{"compound": "Sr8PdIn2", "space_group": "C2/m, monoclinic", "method": "r²SCAN", "formation energy relative to the convex hull [meV atom⁻¹]": 57, "cohesive energy (E_coh) [eV atom⁻¹]": 2.44, "density of states at the Fermi energy [per eV per atom]": 0.67, "bare electronic specific heat coefficient γ [mJ/(mol K²)]": 17.5, "theoretical density [g/cm³]": 3.99}
{"compound": "Sc4IrZn2Al", "space_group": "R-3m, rhombohedral", "method": "r²SCAN", "formation energy relative to the convex hull [meV atom⁻¹]": 6, "cohesive energy (E_coh) [eV atom⁻¹]": 4.36, "density of states at the Fermi energy [per eV per atom]": 0.53, "bare electronic specific heat coefficient γ [mJ/(mol K²)]": 10.08, "theoretical density [g/cm³]": 6.07, "energy of formation including the spin-orbit interaction [eV atom⁻¹]": -0.638}
{"compound": "Pd3Pt4Cu2", "space_group": "C2/m, monoclinic", "method": "r²SCAN", "formation energy relative to the convex hull [meV atom⁻¹]": 24, "cohesive energy (E_coh) [eV atom⁻¹]": 4.84, "density of states at the Fermi energy [per eV per atom]": 1.24, "bare electronic specific heat coefficient γ [mJ/(mol K²)]": 26.37, "theoretical density [g/cm³]": 15.71, "energy of formation including the spin-orbit interaction [eV atom⁻¹]": -0.084}
{"compound": "PdCu4Zn", "space_group": "C2/m, monoclinic", "method": "r²SCAN", "formation energy relative to the convex hull [meV atom⁻¹]": 58, "cohesive energy (E_coh) [eV atom⁻¹]": 3.67, "density of states at the Fermi energy [per eV per atom]": 0.25, "bare electronic specific heat coefficient γ [mJ/(mol K²)]": 3.54, "theoretical density [g/cm³]": 9.54}
{"compound": "ScZrCSe", "space_group": "P63mc", "method": "r²SCAN", "formation energy relative to the convex hull [meV atom⁻¹]": 45, "cohesive energy (E_coh) [eV atom⁻¹]": 6.34, "density of states at the Fermi energy [per eV per atom]": 0.45, "bare electronic specific heat coefficient γ [mJ/(mol K²)]": 4.24, "theoretical density [g/cm³]": 5.75}
{"compound": "CaFeB", "space_group": "P4/nmm, tetragonal", "method": "r2SCAN+rVV10", "formation energy relative to the convex hull [meV atom⁻¹]": 90, "cohesive energy (E_coh) [eV atom⁻¹]": 4.62, "density of states at the Fermi energy [per eV per atom]": 0.56, "bare electronic specific heat coefficient γ [mJ/(mol K²)]": 3.96, "theoretical density [g/cm³]": 3.36}
{"compound": "Pd6SnAs", "space_group": "P4/mmm, tetragonal", "method": "r²SCAN", "formation energy relative to the convex hull [meV atom⁻¹]": 105, "cohesive energy (E_coh) [eV atom⁻¹]": 4.17, "density of states at the Fermi energy [per eV per atom]": 0.46, "bare electronic specific heat coefficient γ [mJ/(mol K²)]": 8.64, "theoretical density [g/cm³]": 11.08, "energy of formation including the spin-orbit interaction [eV atom⁻¹]": -0.326}
{"compound": "MnZr4S8", "space_group": "R-3m, rhombohedral", "method": "r²SCAN", "formation energy relative to the convex hull [meV atom⁻¹]": 26, "cohesive energy (E_coh) [eV atom⁻¹]": 5.51, "density of states at the Fermi energy [per eV per atom]": 0.32, "bare electronic specific heat coefficient γ [mJ/(mol K²)]": 9.8, "theoretical density [g/cm³]": 4.03}